- Cd₂GeCl₆ [P3̄1m]: r2SCAN+rVV10 E_above_hull 36 meV per atom, cohesive energy (E_coh) 2.86 eV/atom, crystal density 3.77 g cm⁻³
- Pb3Zn4Se7 [Cm]: r²SCAN harmonic average of the effective mass of holes over crystal directions 0.857 m_e
- Sc₁₂Ni₆Au [Im3̄]: r²SCAN number of interstitial electrons per formula unit 0.99
- Ba₃Mn₂Ge₄O₁₄ [C2]: HSE calculated energy gap 3.22 eV